Calculated properties

ordered Zr0.5Hf0.5N (R-3m, #166) | DFT (LDA) | cell volume V (hexagonal axes): 136.5 Å³ | number of atoms in the cell: 12 | volume per atom: 11.37 Å³